Computed values

Within r²SCAN with HSE06 band edges, AlN(10-10) contacted by NbCr₂ (remark: this method failed its lab check) is found to have a Schottky barrier to the conduction band of 2.42 eV and a Schottky barrier to the valence band of 3.19 eV.
Within r²SCAN+rVV10, AlIrBr₆ [C2, No. 5] is found to have a mean phonon frequency ⟨ω⟩ for Al atoms of 279 cm^-1, a mean phonon frequency ⟨ω⟩ for Ir atoms of 151 cm^-1 and a mean phonon frequency ⟨ω⟩ for Br atoms of 138 cm^-1.